DFT results

With r²SCAN+SOC, we obtain for trigonal Ce1 Li2 P2 [P-3m1] (remark: The undoped crystal's own electrons and holes change the coefficient by 10 μV/K or more up to 10¹⁸ per cm³ at 600 K and up to 10¹⁹ at 900 K, and the second set's often at heavier doping and lower temperature too. Those values hang on the gap, and on giving electrons and holes the same relaxation time. r2SCAN usually makes a gap too narrow. HSE06 gives these bands a gap of 1.36 eV) an intrinsic Seebeck coefficient at 600 K of 790 μV/K and an intrinsic Seebeck coefficient at 900 K of 562 μV/K.

With DFT (r2SCAN), we obtain for Ba2RhTiO6 [Fm-3m] an average volume of barium atoms by Bader partitioning of 20.2 Å3, an average volume of rhodium atoms by Bader partitioning of 10.7 Å3, an average volume of titanium atoms by Bader partitioning of 7.0 Å3 and an average volume of oxygen atoms by Bader partitioning of 11.6 Å3.

With DFT (r2SCAN), we obtain for Nb3Cu3C [Fd-3m] an unscreened Drude plasma energy of 3.34 eV, a lowest plasmon energy of 17.70 eV, a solar absorptance at zero transmittance of 39 %, a daylight transmittance of a 10 nm film of 23 % and an average interband contribution to Im(ε) in the 800–2500 nm range of 50.

Calculations on Fe3TiSb2(PO4)6 [P1] with r²SCAN+U yield an elastic stiffness C44 of 17.0 GPa, an elastic stiffness C55 of 9.3 GPa, an elastic stiffness C66 of 45.8 GPa, an elastic stiffness C14 of 0.2 GPa, an elastic stiffness C15 of -2.8 GPa and an elastic stiffness C16 of -0.2 GPa.

Calculations on rhombohedral Ce3 Cs4 Pu1 Se8 [R-3m] with hybrid DFT (HSE06) yield a calculated electronic band gap of 2.40 eV.

With r²SCAN+rVV10, we obtain for orthorhombic AuSn4 (010) covered by body-centered cubic Li (110) a work of separation (WoS) of 1.62 J m⁻², a shortest interatomic distance across the interface of 2.41 Å and a contact potential across the interface of -1.09 eV.

With BLYP+D3, we obtain for Mg4SnSiO8 [P3m1] an effective mass of electrons of 0.43 mₑ.

Calculations on monoclinic Al3 C3 Cr2 Ti4 [C2/c] with DFT (r2SCAN) yield a volume per atom of 12.8 A^3/atom.

Calculations on Mg4CuAl [I422] with HSE12 yield a calculated electronic band gap of 0.00 eV.

When Ca4MgAl2Si3O14 (phase not stated) is measured, the refractive index is 1.652 (at 589 nm, along c). Calculations on Ca4MgAl2Si3O14 [P1] with r²SCAN shifted to the HSE06 gap yield a long-wavelength index of refraction of 1.64, an optical dielectric constant of 2.70, an index of refraction n for 589 nm light of 1.66, a birefringence Δn at long wavelengths of 0.010, a birefringence at a wavelength of 589 nm of 0.010 and an Abbe value of 63.

Calculations on Ba2MgSbAs [Cmc21] with r²SCAN+rVV10 yield a square root of the a-axis mean-square displacement of Sb at 298 K of 0.095 Å, an rms displacement u_rms of Sb along [010] at T = 298 K of 0.103 Å, an rms thermal displacement of Sb atoms parallel to c at 298 K of 0.142 Å, a square root of the a-axis mean-square displacement of As at 298 K of 0.098 Å, an rms displacement u_rms of As along [010] at T = 298 K of 0.114 Å and an rms thermal displacement of As atoms parallel to c at 298 K of 0.100 Å.

With r²SCAN+U and HSE06, we obtain for orthorhombic Ge1 Mg1 Ni1 O4 [Imma] a static k value of 8.3.

Calculations on monoclinic As1 Cd2 P3 Si2 [C2] with hybrid DFT (HSE06) yield a calculated electronic band gap of 1.91 eV.

Calculations on monoclinic F2 In1 [C2/c] with DFT (r2SCAN) yield an elastic stiffness C11 of 57.0 GPa, an elastic stiffness C12 of 14.8 GPa, an elastic stiffness C13 of 18.3 GPa, an elastic stiffness C22 of 43.4 GPa, an elastic stiffness C23 of 21.2 GPa and an elastic stiffness C33 of 43.7 GPa.

With r²SCAN with HSE06 band edges, we obtain for a F-on-Te substitution (F_Te) in tetragonal Pr2O2Te (praseodymium oxytelluride) [I4/mmm] (in the growth that favours it most) a formation energy in the +1 charge state with the Fermi level at the valence band maximum of -1.05 eV and a formation energy in the 0 charge state with the Fermi level at the valence band maximum of 1.24 eV.

Calculations on monoclinic (C2H5N4)(NO3) [Cc] with r²SCAN+rVV10 yield an elastic stiffness C44 of 12.5 GPa, an elastic stiffness C55 of 9.1 GPa, an elastic stiffness C66 of 10.8 GPa, an elastic stiffness C15 of -6.9 GPa, an elastic stiffness C25 of -1.3 GPa and an elastic stiffness C35 of -2.3 GPa.